Computed values

formula; symmetry; theory; result
W2RuNi; I4/mmm; SevenNet-l3i5 (machine-learned potential); unit cell volume (8 atoms) 114.9 Å³
Sn7Si; P3m1; MACE-MPA-0+D3(BJ) (machine-learned potential); "unit cell volume 257.8 Å³; number of formula units Z 1"
Ba2HfSe4; P2_1/m; hybrid DFT (HSE06); "unit cell volume 473.7 Å³; number of atoms in the cell 14"
hawleyite (cadmium monosulfide); -; PET-OMat-S (machine-learned potential); "unit cell volume 209.1 Å³; number of formula units Z 4"
Al2GaPAs2; Imm2; PBE+D3(BJ); unit cell volume (12 atoms) 263.1 Å³
LaAg3Si2; Cmmm; SOGGA; unit cell volume (12 atoms) 222.1 Å³
natalyite (NaVSi2O6); -; r2SCAN+U, at 300 K with vibrations; "unit cell volume 432.4 Å³; number of formula units Z 4"
YPt5Al2; I4/mmm; vdW-DF3-opt2; "unit cell volume 252.4 Å³; number of formula units Z 2"